Q: What does DFT-r2SCAN give for ZrRhPtIn (F-43m)?
A: The 4d-projected electron count per Zr site in the occupied bands is 2.8, the occupied Zr 4d band centre relative to E_F is -3.28 eV, the 4d-projected electron count per Rh site in the occupied bands is 8.4, the occupied Rh 4d band centre relative to E_F is -2.53 eV, the 5d-projected electron count per Pt site in the occupied bands is 8.9 and the occupied Pt 5d band centre relative to E_F is -3.97 eV.

Task: estimate the DFT-r2SCAN result for LaRhSi (P4/nmm).
Answer: 5d-projected electron count per La site in the occupied bands 2.2, occupied La 5d band centre relative to E_F -2.10 eV, 4f-projected electron count per La site in the occupied bands 0.1, occupied La 4f band centre relative to E_F -2.04 eV, 4d-projected electron count per Rh site in the occupied bands 8.3 and occupied Rh 4d band centre relative to E_F -3.50 eV

Q: What does r2SCAN+U+rVV10 give for CsTlMoCl6 (P312)?
A: The 5p-projected electron count per Cs site in the occupied bands is 6.0, the barycentre of the filled part of the Cs 5p band referenced to the valence band edge E_v is -7.05 eV, the 6s-projected electron count per Tl site in the occupied bands is 1.9, the barycentre of the filled part of the Tl 6s band referenced to the valence band edge E_v is -3.32 eV, the 6p-projected electron count per Tl site in the occupied bands is 0.7 and the 4d-projected electron count per Mo site in the occupied bands is 4.4.

Task: estimate the DFT-r2SCAN result for tetragonal FeRh₉Ir₂ (P4/mmm, tetragonal).
Answer: 3d-projected electron count per Fe site in the occupied bands 6.4, occupied Fe 3d band centre relative to E_F -3.66 eV, 4d-projected electron count per Rh site in the occupied bands 8.2, occupied Rh 4d band centre relative to E_F -3.16 eV, 5d-projected electron count per Ir site in the occupied bands 7.8 and occupied Ir 5d band centre relative to E_F -3.60 eV

Task: estimate the DFT-r2SCAN result for rhombohedral La₂PdPt (R3̄m, rhombohedral).
Answer: 5d-projected electron count per La site in the occupied bands 2.0, occupied La 5d band centre relative to E_F -2.60 eV, 4f-projected electron count per La site in the occupied bands 0.2, occupied La 4f band centre relative to E_F -2.47 eV, 4d-projected electron count per Pd site in the occupied bands 9.3 and occupied Pd 4d band centre relative to E_F -3.35 eV

Task: estimate the DFT-r2SCAN result for trigonal Pd₇Cu₄Sn (P3̄m1, trigonal).
Answer: 4d-projected electron count per Pd site in the occupied bands 9.4, occupied Pd 4d band centre relative to E_F -2.73 eV, 3d-projected electron count per Cu site in the occupied bands 9.8, occupied Cu 3d band centre relative to E_F -2.24 eV, 5s-projected electron count per Sn site in the occupied bands 1.3 and occupied Sn 5s band centre relative to E_F -8.48 eV

Task: estimate the r2SCAN+rVV10 result for monoclinic Cs₂Rb₃H₅ (C2/m, monoclinic).
Answer: 5p-projected electron count per Cs site in the occupied bands 6.0, barycentre of the filled part of the Cs 5p band referenced to the valence band edge E_v -8.21 eV, 4p-projected electron count per Rb site in the occupied bands 6.0, barycentre of the filled part of the Rb 4p band referenced to the valence band edge E_v -10.64 eV, 1s-projected electron count per H site in the occupied bands 1.6 and barycentre of the filled part of the H 1s band referenced to the valence band edge E_v -0.49 eV

Task: estimate the DFT-r2SCAN result for Fe2Co5Ir (I4/mmm).
Answer: 3d-projected electron count per Fe site in the occupied bands 6.7, occupied Fe 3d band centre relative to E_F -3.35 eV, 3d-projected electron count per Co site in the occupied bands 7.7, occupied Co 3d band centre relative to E_F -3.04 eV, 5d-projected electron count per Ir site in the occupied bands 8.1 and occupied Ir 5d band centre relative to E_F -3.72 eV

Task: estimate the r2SCAN+rVV10 result for monoclinic Cs₃PaU₂As₆ (C2/m, monoclinic).
Answer: 5f-projected electron count per U site in the occupied bands 2.8, barycentre of the filled part of the U 5f band referenced to the valence band edge E_v -0.52 eV, 4s-projected electron count per As site in the occupied bands 1.5, barycentre of the filled part of the As 4s band referenced to the valence band edge E_v -9.36 eV, 4p-projected electron count per As site in the occupied bands 3.7 and barycentre of the filled part of the As 4p band referenced to the valence band edge E_v -1.34 eV

Task: estimate the DFT-r2SCAN result for BaPt5Ge3 (Cmcm).
Answer: 4p-projected electron count per Ge site in the occupied bands 2.9 and occupied Ge 4p band centre relative to E_F -4.27 eV

Task: estimate the DFT-r2SCAN result for tetragonal Ti₃Fe₂Rh (P4/mmm, tetragonal).
Answer: 3d-projected electron count per Ti site in the occupied bands 2.9, occupied Ti 3d band centre relative to E_F -2.34 eV, 3d-projected electron count per Fe site in the occupied bands 6.9, occupied Fe 3d band centre relative to E_F -2.05 eV, 4d-projected electron count per Rh site in the occupied bands 8.3 and occupied Rh 4d band centre relative to E_F -3.56 eV

Task: estimate the DFT-r2SCAN result for tetragonal Ba₂CaPt₂ (P4/mbm, tetragonal).
Answer: 5p-projected electron count per Ba site in the occupied bands 6.0, occupied Ba 5p band centre relative to E_F -13.62 eV, 5d-projected electron count per Pt site in the occupied bands 9.5 and occupied Pt 5d band centre relative to E_F -2.53 eV

Q: What does r2SCAN+rVV10 give for elpasolite Cs2NaScBr6 (Fm-3m)?
A: The 5p-projected electron count per Cs site in the occupied bands is 6.0, the barycentre of the filled part of the Cs 5p band referenced to the valence band edge E_v is -6.53 eV, the 3d-projected electron count per Sc site in the occupied bands is 1.6, the 4p-projected electron count per Br site in the occupied bands is 5.6 and the barycentre of the filled part of the Br 4p band referenced to the valence band edge E_v is -1.27 eV.

Q: What does DFT-r2SCAN give for monoclinic Sr₂Ir₂In₃Sn (Cm, monoclinic)?
A: The 5s-projected electron count per Sn site in the occupied bands is 1.4, the occupied Sn 5s band centre relative to E_F is -7.61 eV, the 5p-projected electron count per Sn site in the occupied bands is 2.9 and the occupied Sn 5p band centre relative to E_F is -3.03 eV.

Task: estimate the DFT-r2SCAN result for orthorhombic Y₂Mn₃Ge₅ (Ibam, orthorhombic).
Answer: 4d-projected electron count per Y site in the occupied bands 2.2, occupied Y 4d band centre relative to E_F -2.90 eV, 3d-projected electron count per Mn site in the occupied bands 5.8, occupied Mn 3d band centre relative to E_F -2.72 eV, 4s-projected electron count per Ge site in the occupied bands 1.4 and occupied Ge 4s band centre relative to E_F -9.09 eV

Task: estimate the DFT-r2SCAN result for orthorhombic CaAu₅Al₂ (Immm, orthorhombic).
Answer: 5d-projected electron count per Au site in the occupied bands 9.7, occupied Au 5d band centre relative to E_F -4.95 eV, 3p-projected electron count per Al site in the occupied bands 2.5 and occupied Al 3p band centre relative to E_F -3.77 eV

Q: What does DFT-r2SCAN give for hexagonal ZrBe₅ (P6/mmm, hexagonal)?
A: The 4d-projected electron count per Zr site in the occupied bands is 2.9 and the occupied Zr 4d band centre relative to E_F is -1.98 eV.

Q: What does DFT-r2SCAN give for orthorhombic Pd₁₄CuGa (Amm2, orthorhombic)?
A: The 4p-projected electron count per Ga site in the occupied bands is 2.1 and the occupied Ga 4p band centre relative to E_F is -3.92 eV.

Q: What does DFT-r2SCAN give for tetragonal W₂MoMn₅B₂ (P4/mbm, tetragonal)?
A: The 2p-projected electron count per B site in the occupied bands is 2.8 and the occupied B 2p band centre relative to E_F is -4.20 eV.

Q: What does DFT-r2SCAN give for Ca2AgGe2Si (Fmmm)?
A: The 4d-projected electron count per Ag site in the occupied bands is 9.8, the occupied Ag 4d band centre relative to E_F is -5.80 eV, the 4s-projected electron count per Ge site in the occupied bands is 1.4, the occupied Ge 4s band centre relative to E_F is -9.19 eV, the 4p-projected electron count per Ge site in the occupied bands is 3.5 and the occupied Ge 4p band centre relative to E_F is -3.11 eV.

Task: estimate the DFT-r2SCAN result for Rh3Al (P63/mmc).
Answer: 4d-projected electron count per Rh site in the occupied bands 8.3, occupied Rh 4d band centre relative to E_F -2.80 eV, 3p-projected electron count per Al site in the occupied bands 2.1 and occupied Al 3p band centre relative to E_F -3.97 eV

Q: What does DFT-r2SCAN give for tetragonal Ba₂PdRuO₆ (I4/m, tetragonal)?
A: The 5p-projected electron count per Ba site in the occupied bands is 5.9, the occupied Ba 5p band centre relative to E_F is -11.31 eV, the 4d-projected electron count per Pd site in the occupied bands is 8.4, the occupied Pd 4d band centre relative to E_F is -2.60 eV, the 4d-projected electron count per Ru site in the occupied bands is 5.5 and the occupied Ru 4d band centre relative to E_F is -4.67 eV.

Q: What does DFT-r2SCAN give for hexagonal Ga₃Bi (P6₃/mmc, hexagonal)?
A: The 4s-projected electron count per Ga site in the occupied bands is 1.3, the occupied Ga 4s band centre relative to E_F is -5.44 eV, the 4p-projected electron count per Ga site in the occupied bands is 1.8, the 6s-projected electron count per Bi site in the occupied bands is 1.7, the occupied Bi 6s band centre relative to E_F is -10.58 eV and the 6p-projected electron count per Bi site in the occupied bands is 2.9.

Task: estimate the DFT-r2SCAN result for orthorhombic EuCu₄Ga (Cmmm, orthorhombic).
Answer: 5d-projected electron count per Eu site in the occupied bands 2.1, occupied Eu 5d band centre relative to E_F -2.87 eV, 4f-projected electron count per Eu site in the occupied bands 6.8, occupied Eu 4f band centre relative to E_F -0.33 eV, 3d-projected electron count per Cu site in the occupied bands 9.7 and occupied Cu 3d band centre relative to E_F -3.13 eV